Simulation summary

Calculations on Zn3V2O8 (zinc orthovanadate) (P-1, #2) with HISS yield a cell volume (Z = 1) of 160.7 Å³ and a volume per atom of 12.36 Å³.
Calculations on Be2Si (Fm-3m, #225) with r2SCAN yield a cell volume (12 atoms) of 147.7 Å³.